Calculated properties

AgSi3Sr2Zn4 (#115) by r2SCAN → mean interband ε″ (800–2500 nm) 15
BSc6Se5 (#12) by r2SCAN → mean interband ε″ (800–2500 nm) 6.2
AuSiYb (#44) by r2SCAN → mean interband ε″ (800–2500 nm) 29
Ca5Te6Y (#12) by r2SCAN+rVV10 → mean interband ε″ (800–2500 nm) 0.17
Ga2NiV (#123) by r2SCAN → mean interband ε″ (800–2500 nm) 32
LaYGa6 (P4/mmm) by r2SCAN → mean interband ε″ (800–2500 nm) 40
GeHf (#62) by r2SCAN → mean interband ε″ (800–2500 nm) 42
ErInPt (#189) by r2SCAN → mean interband ε″ (800–2500 nm) 23
InLa2Ni2Pt5 (#127) by r2SCAN → mean interband ε″ (800–2500 nm) 44
Ni8Sc3Zn (#160) by r2SCAN → mean interband ε″ (800–2500 nm) 53
AcRuOsSi2 (I-4m2) by r2SCAN → mean interband ε″ (800–2500 nm) 18
HfZr2Rh2PdAl3 (Amm2) by r2SCAN → mean interband ε″ (800–2500 nm) 27